r2SCAN meta-GGA run on yttrium scandium germanide YSc2Ge in No. 63 finished: volume of the conventional unit cell = 386.9 Å³, number of atoms in the cell = 16
MACE-MPA-0 (a learned potential that was trained on PBE), at its own relaxed structure and not DFT's run on alpha-Na2B4O7 in P-1 finished: volume of the conventional unit cell (Z = 4) = 619.8 Å³
HSE06 hybrid DFT run on magnesium mercury telluride MgHg2Te3 in No. 44 finished: volume of the conventional unit cell (Z = 2) = 417.6 Å³, volume per atom = 34.80 Å³
DFT-LDA run on ordered Sn0.75Ge0.25S2 in No. 10 finished: volume of the conventional unit cell (12 atoms) = 248.2 Å³, volume per atom = 20.69 Å³
r2SCAN meta-GGA run on sodium magnesium oxide Na2MgO2 in No. 62 finished: volume of the conventional unit cell = 255.4 Å³, number of formula units Z = 4
r2SCAN meta-GGA run on cadmium zinc hafnium oxide CdZnHf4O10 in No. 38 finished: volume of the conventional unit cell = 440.2 Å³, number of formula units Z = 2
r2SCAN+rVV10 run on Ni5AsSe2 in I4/mmm finished: volume of the conventional unit cell = 230.2 Å³, number of atoms in the cell = 16, volume per atom = 14.39 Å³
r2SCAN meta-GGA run on Zn-In compound Zn3In in No. 63 finished: volume of the conventional unit cell = 281.9 Å³, number of formula units Z = 4
DFT (PBEsol) run on Na3AlP2 in Ibam finished: volume of the conventional unit cell (Z = 4) = 534.2 Å³
r2SCAN meta-GGA run on LaSnSiSb in No. 47 finished: volume of the conventional unit cell = 102.1 Å³, number of atoms in the cell = 4
r2SCAN meta-GGA run on Y2MnCoGe2C in Cm finished: volume of the conventional unit cell = 231.7 Å³, number of formula units Z = 2
MS-PBEl run on Ni-Pd-Hg compound NiPdHg2 in No. 123 finished: volume of the conventional unit cell = 65.16 Å³, number of formula units Z = 1, volume per atom = 16.29 Å³
r2SCAN meta-GGA run on calcium indium nitride Ca3In2N4 in No. 15 finished: volume of the conventional unit cell = 564.1 Å³, number of atoms in the cell = 36
PET-OMat-S (machine-learned potential) run on Y2PdAs2 in P63mc finished: volume of the conventional unit cell = 221.3 Å³, number of atoms in the cell = 10
OFR2 run on VRh in Pm-3m finished: volume of the conventional unit cell = 27.43 Å³, number of formula units Z = 1
r2SCAN meta-GGA run on Hf4CN in P-3m1 finished: volume of the conventional unit cell (Z = 1) = 95.70 Å³